formula, symmetry, case, functional, result
Cd₃MgO₄, "P4̄3m, No. 215", +0.75% [110] uniaxial strain, r2SCAN, energy relative to the unstrained structure 0.164 meV/atom; tension-positive uniaxial stress 0.464 GPa
bilayer with phosphorene on top of PbFI, -, -, r²SCAN+rVV10, interlayer binding energy 13.18 meV/Å^2; interfacial distance 3.666 angstrom; interface dipole 0.135 eV
Cs₂SrN₁₂, "Cmcm, No. 63", -, r2SCAN, principal EFG component V_zz at the Sr site 3.51 ×10²¹ V/m²; asymmetry parameter of the electric field gradient at Sr 0.60; unsigned quadrupole coupling constant (QCC) of Sr 25.9 MHz; highest nuclear quadrupole resonance frequency of strontium 4.18 MHz
xenon tetrafluoride, "I4/m, No. 87", +3% [001]/[110] shear strain, HSE06+D3, computed energy gap 5.31 eV
4Ha-tantalum diselenide, -, under biaxial strain of -2% in the (0001) plane, r²SCAN+D3(BJ), density of electronic states g(E) within roughly 0.4 eV on either side of the Fermi level 0.617 states/eV per atom; energy relative to the unstrained structure 12.83 meV/atom; mean in-plane stress σ_∥ (positive = tensile) -4.822 GPa
AuNa₂Sb, "Cmcm, No. 63", at 300 kelvin, r²SCAN+rVV10, 100 × F_cubic/F_harmonic at classical thermal displacements 27; % of heat-carrying phonon scattering from 4ph processes 21; wave-like tunneling share of κ_L in percent 13
CuMnP₂O₈(011) slab, "P2₁/m, No. 11", "O termination above Cu and O, from the bulk band edges", r2SCAN, conduction band minimum below the vacuum level 7.75 eV
CoPtGe(112̄0) slab, "P3m1, No. 156", 6.1 Å thick film, r2SCAN, net magnetization 0.57 μ_B/atom